First-principles data

When PtNi7Si8 (Cm) is calculated with PBEsol, the volume of the unit cell is 391.4 Å³ and the number of atoms in the cell is 32.
When Sr2CaTi3O9 (Cmmm, no. 65) is calculated with SevenNet-0 (machine-learned potential), the volume of the unit cell (30 atoms) is 363.0 Å³ and the volume per atom is 12.10 Å³.
We ran PBE on Hg2CdTe3 (Imm2, no. 44) and found that its volume of the unit cell is 440.8 Å³ and its number of atoms in the cell is 12.
When YRh5 (P6/mmm, no. 191) is calculated with LDA, the volume of the unit cell is 96.31 Å³, the number of atoms in the cell is 6 and the volume per atom is 16.05 Å³.
When HfSnGeSi3N8 (Pm, no. 6) is calculated with PET-OMAD-S (machine-learned potential), the volume of the unit cell is 176.9 Å³ and the number of formula units Z is 1.
When ICl3 (iodine trichloride) (P-1, no. 2) is calculated with HSE06+D3, the volume of the unit cell (Z = 2) is 268.0 Å³.
When NbIn3 (Fmmm, no. 69) is calculated with PET-OMat-S (machine-learned potential), the volume of the unit cell (Z = 4) is 342.9 Å³.
We ran WC on TaNbMo2C2 (P3m1, no. 156) and found that its volume of the unit cell is 78.15 Å³ and its number of atoms in the cell is 6.
We ran r2SCAN on CaAuAs (P-6m2) and found that its volume of the unit cell (3 atoms) is 68.35 Å³ and its volume per atom is 22.78 Å³.
We ran r2SCAN+D3(BJ) on C12H4N4S3 (Pna21) and found that its volume of the unit cell (92 atoms) is 1123 Å³ and its volume per atom is 12.20 Å³.
When Al6TeSe2S3 (P3m1, no. 156) is calculated with LDA, the volume of the unit cell (Z = 1) is 278.7 Å³.
We ran r2SCAN on Ni5InBi2 (I4/mmm) and found that its volume of the unit cell (Z = 2) is 283.4 Å³ and its volume per atom is 17.71 Å³.
We ran PBE+U on Eu4SnSb2 (I-42d, no. 122) and found that its volume of the unit cell is 971.0 Å³ and its number of atoms in the cell is 28.
We ran optB86b-vdW on TaWMoP3 (P3m1, no. 156) and found that its volume of the unit cell is 89.36 Å³, its number of formula units Z is 1 and its volume per atom is 14.89 Å³.
We ran PBEsol on NaTbO2 (R-3m, no. 166) and found that its volume of the unit cell (hexagonal axes, 12 atoms) is 166.5 Å³.
When SO6I2 (C2/c, no. 15) is calculated with MACE-MPA-0+D3(BJ) (machine-learned potential), the volume of the unit cell is 600.5 Å³ and the number of atoms in the cell is 36.
When InGa4As5 (I-4m2) is calculated with SevenNet-l3i5 (machine-learned potential), the volume of the unit cell is 498.6 Å³ and the number of formula units Z is 2.
We ran r2SCAN on Ba2SrOsO6 (P-1, no. 2) and found that its volume of the unit cell is 156.4 Å³ and its number of atoms in the cell is 10.
We ran PBEsol+D3 on BiI2 (C2/m, no. 12) and found that its volume of the unit cell is 442.7 Å³ and its number of formula units Z is 4.
We ran PBEsol on AuScZn2 (Fm-3m, no. 225) and found that its volume of the unit cell (Z = 4) is 251.9 Å³.
We ran MACE-MPA-0 (machine-learned potential) on orthorhombic bismuth metasilicate (Cmc2_1, no. 36) and found that its volume of the unit cell (Z = 4) is 466.0 Å³.
We ran HSE06 on NbWV2Ge2 (P4mm) and found that its volume of the unit cell (Z = 1) is 88.34 Å³ and its volume per atom is 14.72 Å³.
We ran EAM (force field) on Fe3Pd3PtNi2 (Cm, no. 8) and found that its volume of the unit cell (Z = 2) is 231.7 Å³ and its volume per atom is 12.87 Å³.
We ran r2SCAN on HfTi3N4 (Cmmm, no. 65) and found that its volume of the unit cell is 161.1 Å³ and its number of formula units Z is 2.
When β-molybdenum monoboride (Cmcm, no. 63) is calculated with r2SCAN+D3(BJ)-ATM, the volume of the unit cell is 81.87 Å³ and the number of formula units Z is 4.
We ran SOGGA on Sr3VPO8 (R3m) and found that its volume of the unit cell (hexagonal axes) is 514.9 Å³, its number of atoms in the cell is 39 and its volume per atom is 13.20 Å³.
When KNiF4 (Pbam, no. 55) is calculated with r2SCAN+rVV10, the volume of the unit cell is 158.5 Å³ and the number of formula units Z is 2.
We ran r2SCAN on Ni6AlGe (P4/mmm) and found that its volume of the unit cell (Z = 1) is 87.92 Å³ and its volume per atom is 10.99 Å³.
We ran vdW-DF3-opt2 on Heusler Pd2HfGa and found that its volume of the unit cell is 259.5 Å³ and its number of formula units Z is 4.
We ran PBEsol on Y2Mn3CoSi4 (P-4m2, no. 115) and found that its volume of the unit cell (10 atoms) is 149.2 Å³.
When KNbO3 (potassium niobate) (P4mm, no. 99) is calculated with PBE, the volume of the unit cell is 67.14 Å³ and the number of formula units Z is 1.
When Sc2YN3 (P-3m1) is calculated with PBEsol, the volume of the unit cell (Z = 1) is 73.22 Å³ and the volume per atom is 12.20 Å³.